Simulation summary

[DFT (PBEsol)] Sr₅La (P4/mmm): unit cell volume = 288.6 Å³, number of formula units Z = 1
[r2SCAN meta-GGA] La₂MgNi₃Ge₄ (P4̄m2): unit cell volume = 181.9 Å³, number of atoms in the cell = 10, volume per atom = 18.19 Å³
[r²SCAN+rVV10] CsBaHgBr₅ (C2/c): unit cell volume (Z = 4) = 1344 Å³
[r2SCAN meta-GGA] Sr₂RuH₆ (Fm3̄m): unit cell volume (36 atoms) = 437.4 Å³
[HSE06 hybrid DFT] Pb₅Cu₂Se₆ (Cm): unit cell volume = 714.7 Å³, number of atoms in the cell = 26, volume per atom = 27.49 Å³
[r2SCAN meta-GGA] ordered Mg₀.₅Zn₀.₅Se (R3̄m): unit cell volume (hexagonal axes, 12 atoms) = 235.6 Å³
[DFT (PBE)] Cs₂SnClI₅ (I4mm): unit cell volume = 844.5 Å³, number of atoms in the cell = 18
[DFT (PBE)] BaPd (Cmcm): unit cell volume = 249.5 Å³, number of formula units Z = 4
[DFT (PBEsol)] Sn₂SbNbO₆ (Pmm2): unit cell volume (10 atoms) = 148.9 Å³, volume per atom = 14.89 Å³
[r2SCAN meta-GGA] V₂WB₂P₂ (P6₃/mmc): unit cell volume = 155.8 Å³, number of atoms in the cell = 14
[DFT (PBEsol)] Pt3Hg3Ga2 (Pmm2): unit cell volume (8 atoms) = 145.0 Å³
[DFT (PBE)] C1b AuMnSn: unit cell volume (Z = 4) = 258.6 Å³, volume per atom = 21.55 Å³
[AM05] ScSeF (P63/mmc): unit cell volume = 93.69 Å³, number of formula units Z = 2
[r2SCAN meta-GGA] ordered Ga₀.₅Al₁.₅NP (P3m1): unit cell volume (8 atoms) = 122.6 Å³
[MACE-MPA-0 (machine-learned potential)] cubic zirconium dioxide (Fm3̄m): unit cell volume = 137.2 Å³, number of formula units Z = 4, volume per atom = 11.44 Å³
[SevenNet-l3i5 (machine-learned potential)] MgZr₂Al (P4/mmm): unit cell volume (Z = 1) = 82.62 Å³, volume per atom = 20.66 Å³
[r²SCAN+rVV10] PdNiSn₄ (R3̄m): unit cell volume (hexagonal axes) = 379.9 Å³, number of formula units Z = 3
[r2SCAN meta-GGA] copper antimony diselenide (CuSbSe₂) (Cmc2₁): unit cell volume = 399.7 Å³, number of formula units Z = 4
[PET-OMAD-S (machine-learned potential)] YPdAl₅ (P4/mmm): unit cell volume = 125.8 Å³, number of formula units Z = 1
[r2SCAN meta-GGA] HfNbC₂ (P6₃/mmc): unit cell volume (Z = 4) = 192.0 Å³, volume per atom = 12.00 Å³
[DFT (PBEsol)] Cd₅Pb₂Se₇ (R3m): unit cell volume (hexagonal axes, Z = 3) = 1297 Å³, volume per atom = 30.87 Å³
[r2SCAN meta-GGA] Sn2SiGe7C10 (C2): unit cell volume (40 atoms) = 501.3 Å³
[DFT-LDA] Hg₃ZnSe₂TeS (Pm): unit cell volume = 215.7 Å³, number of formula units Z = 1
[DFT (PBEsol)] ordered ScSe₀.₅S₀.₅ (R3̄m): unit cell volume (hexagonal axes, 12 atoms) = 220.2 Å³, volume per atom = 18.35 Å³
[HSE06 hybrid DFT] Hg2SiGeP4 (I-4): unit cell volume = 347.6 Å³, number of atoms in the cell = 16, volume per atom = 21.72 Å³
[r2SCAN meta-GGA] lithium fluoroborate (LiBF₄) (P3₁21): unit cell volume = 219.2 Å³, number of atoms in the cell = 18
[r2SCAN meta-GGA] Sr₈Co₃Ga₄CrAs₄O₁₂ (P4̄2m): unit cell volume (32 atoms) = 486.7 Å³
[PW91] L12 MnNi₃: unit cell volume (4 atoms) = 45.31 Å³, volume per atom = 11.33 Å³
[PET-OMAD-S+D3(BJ) (machine-learned potential)] antimony selenobromide (SbSeBr) (P3m1): unit cell volume = 82.09 Å³, number of atoms in the cell = 3
[r²SCAN+D3(BJ)] AsPSe₃ (C2/m): unit cell volume = 465.8 Å³, number of atoms in the cell = 20, volume per atom = 23.29 Å³
[r2SCAN meta-GGA] Sr₂Ag(AsO₄)₂ (C2/m): unit cell volume = 415.0 Å³, number of formula units Z = 2
[DFT (PBEsol)] ordered BeZn₀.₅Hg₂.₅S₄ (C2): unit cell volume (32 atoms) = 678.0 Å³